We ran r²SCAN on Ag2Cu3O6 (P-1) and found that its unit-cell volume is 135.0 Å³ and its number of atoms in the cell is 11.

When RuNiCu (Imm2) is calculated with MACE-MPA-0 (machine-learned potential), the unit-cell volume (Z = 2) is 74.06 Å³.

When Sr4Ga8Ge15 (No. 146) is calculated with r2SCAN+rVV10, the unit-cell volume (hexagonal axes, Z = 6) is 3648 Å³ and the volume per atom is 22.52 Å³.

When TaW5 (Cmmm) is calculated with vdW-DF3-opt1, the unit-cell volume (12 atoms) is 192.5 Å³.